DFT results

r2SCAN shifted to the HSE06 gap gives triclinic Cu5O2(PO4)2 (P-1, triclinic) a direct absorption edge (α = 1 μm⁻¹) of 3.58 eV, a computed absorption threshold measured from the band-gap energy of 0.17 eV, a direct absorption edge (α = 10 μm⁻¹) of 3.72 eV, a direct absorption coefficient at 589 nm of 0.00 per μm and an ideal solar cell efficiency for a 0.5 μm thick absorber with direct absorption only of 1.0 %.